Computed values

| compound | symmetry | functional | (ρλ)_max (worst transport axis) [×10⁻¹⁶ Ω m²] |
|---|---|---|---|
| Sc<sub>4</sub>Ni<sub>3</sub>Rh | Pmmm, #47 | DFT-r2SCAN | 10.7 |
| SrZnIn | P63/mmc | DFT-r2SCAN | 21.1 |
| HfAlB<sub>4</sub> | Immm, #71 | DFT-r2SCAN | 18.9 |
| NiRu<sub>2</sub> | Cmcm, #63 | DFT-r2SCAN | 11.1 |